Computed values

- beta-silver aluminum oxide: DFT (r2SCAN) shear modulus 32 GPa, Young's modulus 87 GPa
- K2Fe2(SO4)3 (P212121): r2SCAN+U shear modulus 24.6 GPa, Young's modulus 63.3 GPa, Poisson ratio 0.29, density 3.17 g/cm³, hydrostatic bulk modulus 49.8 GPa, universal anisotropy index 0.28